formula & symmetry & case & method & remark & result \\
\hline
YCoSi$_{3}$ & Cmmm & - & r2SCAN meta-GGA & - & ρλ product along the least favorable axis 24.3 ×10⁻¹⁶ Ω m² \\
CuIn$_{2}$Se$_{3}$S & P1 & - & r²SCAN+rVV10 & - & DOS at the Fermi level 0.73 per eV per atom \\
Sr$_{3}$In$_{2}$Sn$_{2}$ & Immm & 119Sn Mössbauer spectrum & r2SCAN meta-GGA & - & Sn IS vs. CaSnO$_{3}$ or SnO$_{2}$ 1.93 mm/s; ΔE$_{Q}$(Sn) 0.76 mm/s; V$_{zz}$ at the Sn nucleus -9.08 ×10²¹ V/m²; asymmetry parameter of the electric field gradient at Sn 0.27 \\
RhIrZn6 & Pmm2 & - & r2SCAN meta-GGA & - & mean net atomic charge of Rh from Bader analysis -0.76 e; mean net atomic charge of Ir from Bader analysis -1.12 e; mean net atomic charge of Zn from Bader analysis 0.31 e \\
NiPd$_{7}$Pt$_{4}$ & P$\bar{3}$m1 & - & r2SCAN meta-GGA & - & heat of formation -0.03 eV/atom \\
SrNiIn$_{2}$ & Cmcm & - & r2SCAN meta-GGA & - & Ni quadrupolar coupling constant C$_{Q}$ (absolute value) 2.45 MHz; highest-frequency Ni NQR line 1.28 MHz \\
CrSnO2 & P63/mmc & +1.5% biaxial strain in the (11-20) plane, other dimensions held & optB88-vdW+U & - & average DOS within approximately ±0.2 eV of the Fermi level 0.104 states/eV per atom; spin polarization near the Fermi level 1.02 %; maximum spin magnetic moment on a single atom 3.036 Bohr magnetons \\
KAgTe & P$\bar{6}$m2 & - & HSE06 hybrid DFT & - & cell volume per atom 33.1 Å3/atom \\
V$_{2}$CrFe & Fm$\bar{3}$m & - & r2SCAN meta-GGA & - & Curie temperature 1760 K; MFA critical temperature T$_{c}$ 2480 K; Θ$_{CW}$ -6090 K; spin wave (SW) bandwidth W$_{SW}$ 757 meV \\
Y$_{8}$As$_{3}$PTe$_{3}$ & R$\bar{3}$m & - & r²SCAN+rVV10 & - & phosphorus 3p band centre (filled states only, Fermi level at zero) -3.27 eV; Te 5s orbital occupancy per atom 1.6; tellurium 5s band centre (filled states only, Fermi level at zero) -12.53 eV; Te 5p orbital occupancy per atom 4.5; tellurium 5p band centre (filled states only, Fermi level at zero) -4.16 eV \\
RbAuSe & Pmma & - & r²SCAN+rVV10 shifted to the HSE06 gap & - & refractive index along the a axis at 589 nm 3.69; index of refraction along b at a wavelength of 589 nm 2.03; refractive index n$_{c}$ at 589 nm 2.60 \\
SrAg$_{2}$SnS$_{4}$ & I222 & - & r2SCAN meta-GGA & - & highest linear electro-optical (Pockels) coefficient 3.47 pm/V; max. electro-optic FOM (n³r) 52.6 pm/V; maximum n³r/ε with ε along the applied field 3.77 pm/V \\
MgGaAlTe$_{4}$ & I$\bar{4}$ & absolute temperature 600 K & r²SCAN+rVV10 & - & lattice thermal conductivity along the a axis 2.0 W/mK; lattice thermal conductivity along the b axis 2.0 W/mK; κ$_{lat}$ (c axis) 2.7 W/mK \\
MgPt$_{6}$Sn & P4/mmm & - & r2SCAN meta-GGA & metallic, and in good metals electrons carry most of the heat & electronic thermal conductivity κ$_{e}$ at 300 K estimated using the Wiedemann-Franz law 26 W/mK; Pugh's ratio B/G 2.81; speed of sound (longitudinal) 4.27 km/s; v$_{t}$ 2.10 km/s; average speed of sound 2.36 km/s; Debye temperature 280 K; glass limit of κ$_{lat}$ 0.75 W/mK \\
Ti$_{8}$TaW$_{11}$N$_{20}$ & Pm & - & r2SCAN meta-GGA & - & ρ$_{calc}$ 12.03 g/cm³; cohesive energy (E$_{coh}$) 6.81 eV/atom; DOS at the Fermi level 0.16 per eV per atom \\
MgZn$_{2}$In$_{2}$Se$_{6}$ & P1 & - & PET-OMat-S+D3(BJ) (machine-learned potential) & - & G$_{H}$ 18.64 GPa; E$_{Hill}$ 48.22 GPa; maximum zone-centre vibrational frequency of the computational cell 321.2 1/cm; formation energy referenced to the R3 phases of Zn$_{3}$In$_{2}$Se$_{6}$ and Mg$_{3}$In$_{2}$Se$_{6}$ 1.506 meV per atom; Poisson's ratio (Voigt–Reuss–Hill average) 0.294; v$_{L}$ (polycrystal) 3.572 km/s \\